Computed values

[PBEsol+DMFT] W3ZrTi2N6 in P4/mmm: coefficient of the T-linear term in the electronic heat capacity = 15.04 mJ/(mol K²)
[PBEsol+DMFT] BaMgRh2N2 in P4/mmm: coefficient of the T-linear term in the electronic heat capacity = 6.396 mJ/(mol K²)